DFT results

Crystal, Space group, Functional, Film extinction coefficient at 248 nm, Film RI at 248 nm
Na2MgGeTe4, I-4, "r²SCAN+rVV10 with the gap of HSE06, with independent particles", 1.67, 2.69